Calculated properties

* SnZrS3 (Pnma): r²SCAN+rVV10 maximum electron or hole effective mass over all directions 11.4 m₀